{"formula": "CaMg11Ag", "sg": "C2/m", "xc": "r²SCAN", "nearest-neighbour bond length d(Mg–Ag) [Å]": 2.88, "nearest-neighbour Mg–Mg distance [Å]": 2.88, "nearest-neighbour bond length d(Ca–Mg) [Å]": 3.61}